Computed values

Bi$_3$Te$_2$Se [P$\bar{3}$m1]
functional: r2SCAN+rVV10
free path beyond which half of the heat is carried at 300 K by the Boltzmann equation in r2SCAN: 15.1 nm
share of the heat-carrying phonons' scattering that is by four-phonon collisions at 300 K by the Boltzmann equation in r2SCAN: 12.0 %